Computed values

monoclinic lutetium copper tin sulfide LuCuSnS3 (P21/m, monoclinic) by hybrid DFT (HSE06) -> mean atomic volume 21.4 Å³/atom
orthorhombic thiophosphoryl fluoride (PSF3) (Pmn21, orthorhombic) by r²SCAN+D3(BJ) -> mean atomic volume 17.6 Å³/atom
trigonal TiHfSSe3 (P3m1, trigonal), external pressure of 1.5 GPa by r²SCAN+rVV10 -> mean atomic volume 22.1 Å³/atom
tetragonal Sc-Cu-Co compound ScCu2Co (P4/mmm, tetragonal) by DFT (LDA) -> mean atomic volume 12.3 Å³/atom
cubic Ta-Mo-Ni-Al compound TaMoNiAl (F-43m, cubic), under uniaxial strain of -0.75% in the [001] direction by EAM (force field) -> mean atomic volume 15.7 Å³/atom
Ag2AlGaSe4 (I-4) by DFT-PBEsol -> mean atomic volume 24.2 Å³/atom
Dy2MgPd2 (P4/mbm) by DFT (r2SCAN) -> mean atomic volume 21.9 Å³/atom
orthorhombic barium calcium silicide BaCaSi (Pnma, orthorhombic) by DFT (r2SCAN) -> mean atomic volume 33.1 Å³/atom
orthorhombic cadmium manganese tin oxide CdMnSnO4 (Imma, orthorhombic) by hybrid DFT (HSE06) -> mean atomic volume 13.2 Å³/atom
Fr4FeSbCl12 (P4/mmm) by r²SCAN+U+rVV10 -> mean atomic volume 31.0 Å³/atom
trigonal CdCoIO6 (P312, trigonal) by DFT (r2SCAN) -> mean atomic volume 11.7 Å³/atom
SrGaAlSe4 (P4/nbm) by DFT-PBEsol -> mean atomic volume 26.0 Å³/atom
monoclinic Ca-Au-Ga-Sn compound Ca2Au2GaSn3 (Cm, monoclinic), external pressure of 0.5 GPa by HSE12s -> mean atomic volume 23.5 Å³/atom
tetragonal yttrium cobalt selenide Y5CoSe4 (I4/m, tetragonal) by DFT (r2SCAN) -> mean atomic volume 24.2 Å³/atom
tetragonal EuGd(PO4)2 (I-4m2, tetragonal) by DFT (r2SCAN) -> mean atomic volume 12.5 Å³/atom
triclinic CaCd3Ti2Sn2O12 (P1, triclinic) by HSEsol -> mean atomic volume 11.2 Å³/atom